Computed values

Crystal	Symmetry	Method	Result
BiYF6	Fm-3m	DFT (r2SCAN)	volume of the conventional unit cell 700.8 Å³; number of atoms in the cell 32
orthorhombic W<sub>3</sub>B<sub>4</sub>	Immm, no. 71	HISS+SOC	volume of the unit cell 132.3 Å³; number of formula units Z 2